DFT results

According to r2SCAN+U, V$_2$F$_7$ (C2/c, no. 15) has a V phonon band center of 334 cm⁻¹ and a F phonon band center of 305 cm⁻¹. At the r2SCAN+rVV10 level, Hg$_2$CdTeSe$_2$ (Cmc2$_1$, no. 36) shows a Hg phonon band center of 57 cm⁻¹, a Cd phonon band center of 96 cm⁻¹, a Te phonon band center of 109 cm⁻¹ and a Se phonon band center of 145 cm⁻¹. According to r2SCAN+U, α-MnMoO4-type CrVO$_4$ has a Cr phonon band center of 307 cm⁻¹, a V phonon band center of 420 cm⁻¹ and an O phonon band center of 456 cm⁻¹. At the r2SCAN level, suolunite (Ca2Si2O5(OH)2·H2O) (Fdd2) shows a Ca phonon band center of 212 cm⁻¹, a H phonon band center of 1652 cm⁻¹, a Si phonon band center of 591 cm⁻¹ and an O phonon band center of 467 cm⁻¹. According to r2SCAN, D022 TiAl$_3$ (I4/mmm, no. 139) has a Ti phonon band center of 250 cm⁻¹ and an Al phonon band center of 269 cm⁻¹. According to r2SCAN, Mg2RuO4 (P4122) has a Mg phonon band center of 341 cm⁻¹, a Ru phonon band center of 253 cm⁻¹ and an O phonon band center of 460 cm⁻¹. At the r2SCAN level, Na$_3$NbO$_4$ (C2/m, no. 12) shows a Na phonon band center of 215 cm⁻¹, a Nb phonon band center of 251 cm⁻¹ and an O phonon band center of 422 cm⁻¹. According to r2SCAN+rVV10, Pt$_3$GaO$_8$ (R$\bar{3}$m, no. 166) has a Pt phonon band center of 196 cm⁻¹, a Ga phonon band center of 189 cm⁻¹ and an O phonon band center of 497 cm⁻¹. According to r2SCAN+rVV10, Cu$_2$MgSnTe$_4$ (P$\bar{4}$2m, no. 111) has a Cu phonon band center of 123 cm⁻¹, a Mg phonon band center of 237 cm⁻¹, a Sn phonon band center of 124 cm⁻¹ and a Te phonon band center of 109 cm⁻¹. At the r2SCAN+rVV10 level, Ba$_4$P$_2$S (Fd$\bar{3}$m, no. 227) shows a Ba phonon band center of 82 cm⁻¹, a P phonon band center of 188 cm⁻¹ and a S phonon band center of 157 cm⁻¹. According to r2SCAN, Cu$_2$MgSn$_3$S$_8$ (R$\bar{3}$m, no. 166) has a Cu phonon band center of 107 cm⁻¹, a Mg phonon band center of 248 cm⁻¹, a Sn phonon band center of 135 cm⁻¹ and a S phonon band center of 255 cm⁻¹. At the r2SCAN+rVV10 level, Mg2Ga2Se2S3 (P-3m1) shows a Mg phonon band center of 227 cm⁻¹, a Ga phonon band center of 181 cm⁻¹, a Se phonon band center of 158 cm⁻¹ and a S phonon band center of 242 cm⁻¹. According to r2SCAN, alpha-Na$_2$UO$_4$ has a Na phonon band center of 184 cm⁻¹, a U phonon band center of 160 cm⁻¹ and an O phonon band center of 384 cm⁻¹. According to r2SCAN, LaAgO$_3$ (Pbcm, no. 57) has an Ag phonon band center of 200 cm⁻¹, a La phonon band center of 131 cm⁻¹ and an O phonon band center of 394 cm⁻¹. According to r2SCAN, Cu$_2$HgO$_4$ (I4$_1$/amd, no. 141) has a Cu phonon band center of 273 cm⁻¹, a Hg phonon band center of 68 cm⁻¹ and an O phonon band center of 447 cm⁻¹. According to r2SCAN, β-B$_6$O has a B phonon band center of 770 cm⁻¹ and an O phonon band center of 626 cm⁻¹. According to r2SCAN, SnIrSe (P2$_1$/c, no. 14) has a Sn phonon band center of 148 cm⁻¹, an Ir phonon band center of 142 cm⁻¹ and a Se phonon band center of 196 cm⁻¹. According to r2SCAN, CaCuGe$_2$O$_6$ (P2$_1$/c, no. 14) has a Ca phonon band center of 196 cm⁻¹, a Cu phonon band center of 205 cm⁻¹, a Ge phonon band center of 291 cm⁻¹ and an O phonon band center of 466 cm⁻¹. At the r2SCAN+rVV10 level, gibbsite Al(OH)3 (P21/c) shows an Al phonon band center of 431 cm⁻¹, an O phonon band center of 487 cm⁻¹ and a H phonon band center of 1704 cm⁻¹. At the r2SCAN level, α-KAlH$_4$ shows a K phonon band center of 94 cm⁻¹, an Al phonon band center of 231 cm⁻¹ and a H phonon band center of 970 cm⁻¹. According to r2SCAN, Cs$_2$LiAsO$_4$ (Cmc2$_1$, no. 36) has a Cs phonon band center of 66 cm⁻¹, a Li phonon band center of 407 cm⁻¹, an As phonon band center of 318 cm⁻¹ and an O phonon band center of 406 cm⁻¹. According to r2SCAN, Hf3ZrO8 (P-1) has a Hf phonon band center of 167 cm⁻¹, a Zr phonon band center of 241 cm⁻¹ and an O phonon band center of 462 cm⁻¹. At the r2SCAN level, MgScCrS$_4$ (Imma, no. 74) shows a Mg phonon band center of 257 cm⁻¹, a Sc phonon band center of 213 cm⁻¹, a Cr phonon band center of 218 cm⁻¹ and a S phonon band center of 252 cm⁻¹. According to r2SCAN, Mg$_3$As$_2$ (Ia$\bar{3}$, no. 206) has a Mg phonon band center of 228 cm⁻¹ and an As phonon band center of 150 cm⁻¹.